Calculated properties

formula & symmetry & theory & lowest optical phonon at Γ (negative if imaginary) by r2SCAN [cm⁻¹] & highest phonon at Γ without the LO shift by r2SCAN [cm⁻¹] & lowest phonon among the waves that double the cell (negative if imaginary) by r2SCAN [cm⁻¹] & most imaginary phonon (negative, or 0 if there is none) by r2SCAN [cm⁻¹] & top of the phonon spectrum by r2SCAN [cm⁻¹] & mean phonon frequency by r2SCAN [cm⁻¹] \\
\hline
ScSbO$_4$ & #65 & r²SCAN, harmonic & 125 & 772 & 85 & 0 & 837 & 395 \\
Ag$_2$Sr$_3$Li$_5$ & #127 & r²SCAN, harmonic & 30 & 338 & 20 & 0 & 339 & 158 \\